Calculated properties

1. BaSr$_{3}$Sb$_{2}$O in I4mm: r²SCAN+rVV10 C$_{v}$(50 K) 80.5 J/(mol K), C$_{v}$(100 K) 131.6 J/(mol K), C$_{v}$(200 K) 159.6 J/(mol K), C$_{v}$(298 K) 167.3 J/(mol K), C$_{v}$(600 K) 172.9 J/(mol K), C$_{v}$(1000 K) 173.6 J/(mol K)
2. SrRu$_{2}$O$_{8}$ in R$\bar{3}$: r²SCAN C$_{v}$(50 K) 68 J/(mol K), C$_{v}$(100 K) 132 J/(mol K), C$_{v}$(200 K) 186 J/(mol K), C$_{v}$(298 K) 213 J/(mol K), C$_{v}$(600 K) 252 J/(mol K), C$_{v}$(1000 K) 265 J/(mol K)
3. SmPO4 in P21/c: r²SCAN C$_{v}$(50 K) 16.2 J/(mol K), C$_{v}$(100 K) 43.8 J/(mol K), C$_{v}$(200 K) 78.6 J/(mol K), C$_{v}$(298 K) 99.6 J/(mol K), C$_{v}$(600 K) 130.2 J/(mol K), C$_{v}$(1000 K) 141.6 J/(mol K)
4. Rb$_{3}$Al$_{2}$(PO$_{4}$)$_{3}$ in Cmc2$_{1}$: r²SCAN C$_{v}$(50 K) 102 J/(mol K), C$_{v}$(100 K) 178 J/(mol K), C$_{v}$(200 K) 272 J/(mol K), C$_{v}$(298 K) 336 J/(mol K), C$_{v}$(600 K) 432 J/(mol K), C$_{v}$(1000 K) 472 J/(mol K)